Computed values

A nitrogen substitutional on oxygen in Sr3Ge2B6O16 in P-1, no. 2 (site 2i at 0.29 0.96 0.69, in the growth that favours it most) was studied in r2SCAN with HSE06 band edges, where its formation energy (EF = Eg/2) equals 2.16 eV. Within r2SCAN+U, lanthanum iron palladium oxide (La2FePdO6) in C2/m, no. 12 is found to have a magnetic moment at the Fe site of 3.85 μB and a magnetic moment at the Pd site of -0.40 μB. Within HSE06 with spin–orbit coupling, p-type conduction in scandium tantalate (ScTaO4) in Pnc2, no. 30 is found to have a Seebeck coefficient S at T = 900 K and doping concentration 1e+18 cm⁻³ of 877 uV/K, a Seebeck coefficient S at T = 900 K and doping concentration 1e+19 cm⁻³ of 679 uV/K, a Seebeck coefficient S at T = 900 K and doping concentration 1e+20 cm⁻³ of 481 uV/K and a Seebeck coefficient S at T = 900 K and doping concentration 1e+21 cm⁻³ of 284 uV/K. Na3NpO4(OH)2·6H2O in C2/c was studied in r2SCAN+rVV10, where its distance to the convex hull equals 2 meV atom⁻¹, its cohesive energy equals 3.99 eV atom⁻¹, its mass per unit volume equals 3.12 g/cc and its spin-orbit-corrected formation energy per atom equals -1.489 eV atom⁻¹. Within r2SCAN, Zr5Ir3 intermetallic in P63/mcm, no. 193 is found to have a wavelength of the reflectance dip of 400 nm and a reflectance at the dip of 50 %. A lithium substitutional on magnesium in magnesium cadmium oxide (MgCd3O4) in P-43m, no. 215 was studied in r2SCAN with HSE06 band edges (remark: further charges may be stable), where its (+1/0) CTL below the CBM equals 1.32 eV, its (0/-1) CTL above the VBM equals 0.59 eV and its (0/-1) CTL below the CBM equals 1.24 eV. Within r2SCAN, the (100) marcasite iron disulphide surface in Pnnm, no. 58 (top layer S, then Fe, from the bulk band edges) is found to have a surface ionization potential (IP) of 5.9 eV. TiFeOs2 intermetallic in Fm-3m, no. 225 was studied in r2SCAN, where its maximum on-site magnetic moment equals 3.27 μB, its magnetisation μ0M equals 0.84 T, its modulus of the electron spin polarization P(EF) equals 87 % and its energy change from FM to the most stable non-FM ordering equals 11 meV per magnetic atom. Pb7PoBr12 in R-3 was studied in r2SCAN+rVV10, where its volume per atom equals 39 Å³ per atom. ZrVCo in Amm2 was studied in r2SCAN, where its electronic density of states at the Fermi level N(EF) equals 0.79 per eV per atom. Within r2SCAN, CaMnIn5 intermetallic in P4/mmm, no. 123 is found to have a hyperbolic bandwidth of 0.00 eV and an avg. Im ε_inter for λ from 800 to 2500 nm of 47. Within r2SCAN, Li2U3O15P2 in I41/amd, no. 141 is found to have an averaged Li self-IFC of 68 N/m, an averaged U self-IFC of 757 N/m, an averaged P self-IFC of 980 N/m and an averaged O self-IFC of 287 N/m. NaFe2HP2O8 in P-1, no. 2 was studied in r2SCAN+U, where its number of 3d electrons per iron atom in filled states equals 6.2, its normalized first moment of the occupied Fe 3d projected density of states about the VBM equals -3.36 eV, its number of 1s electrons per hydrogen atom in filled states equals 0.4, its normalized first moment of the occupied H 1s projected density of states about the VBM equals -9.45 eV, its number of 3p electrons per phosphorus atom in filled states equals 1.1 and its normalized first moment of the occupied P 3p projected density of states about the VBM equals -6.84 eV. SnV4C2Se in P-6m2, no. 187 was studied in LDA+U, where its near-Fermi-level density of states (DOS, window half-width ≈ 0.2 eV) equals 0.688 states/eV per atom. titanium niobium antimonide (TiNb2Sb) in Ama2, no. 40 was studied in LDA (remark: doubtful: it includes the strain energy of another functional's geometry), where its formation energy per atom equals -0.4 eV atom⁻¹. Within r2SCAN+rVV10, C10H14Cu2N4O8 in P-1, no. 2 is found to have a m*h (∥ [011]) of 5.8 m_0. A phosphorus substitutional on selenium in rhombohedral indium monoselenide (site 3a at 0 0 0.28, in the growth that favours it most) was studied in r2SCAN+rVV10 with HSE06 band edges, where its formation energy (EF = Eg/2) equals 0.95 eV. Within r2SCAN, amorphous Mg0.8Ta0.2O1.3 on SiGe3 (remark: a learned potential made the glass; this method failed its lab check) is found to have an insulator mass density ρ of 4.536 g/cc and an optical permittivity of the dielectric of 3.135. Ca3Pd4In4 in Immm was studied in r2SCAN, where its average net Bader charge per Ca atom equals 1.40 e, its average net Bader charge per Pd atom equals -1.14 e and its average net Bader charge per In atom equals 0.09 e. potassium silver vanadium sulfide (K2AgVS4) in Fddd, no. 70 was studied in r2SCAN and r2SCAN+rVV10 (remark: has imaginary modes), where its static k value equals 7. Within r2SCAN, platinum tin germanide (Pt2SnGe2) in C2/m, no. 12 is found to have a single-crystal elastic constant C46 of 2.7 GPa. CdAuS2 in P-1 was studied in r2SCANh, where its volume per atom equals 22 Å³ per atom. ScMgRuPt intermetallic in F-43m, no. 216 was studied in r2SCAN, where its wavelength of the reflectance dip equals 400 nm and its reflectance at the dip equals 39 %. chromium mononitride (CrN) in I4/mmm, no. 139 was studied in PBEsol, where its near-Fermi-level density of states (DOS, window half-width ≈ 0.4 eV) equals 0.798 states/eV per atom and its maximum local spin moment equals 2.069 μB. As measured, CrN (phase not stated) has an ordered moment of 2.4 μB (for Cr, 77 K).